First-principles data

crystal	symmetry	theory	volume of the unit cell (hexagonal axes) [Å³]	number of formula units Z
ScAlO6H6	R-3	r²SCAN+rVV10	1285	12